Calculated properties

* Ba2AgO2Br (space group R-3m): r2SCAN+rVV10 shifted to the HSE06 gap refractive index at long wavelengths 1.90, electronic permittivity 3.60, refractive index at 589 nm 1.95, birefringence at long wavelengths 0.024, birefringence at 589 nm 0.034, Abbe number 22
* BaLa$_{2}$In$_{2}$S$_{7}$ (space group Pbam, no. 55): r2SCAN shifted to the HSE06 gap refractive index at long wavelengths 2.50, electronic permittivity 6.25, refractive index at 589 nm 2.68, birefringence at long wavelengths 0.022, birefringence at 589 nm 0.018, onset of direct absorption at 1 per μm 2.58 eV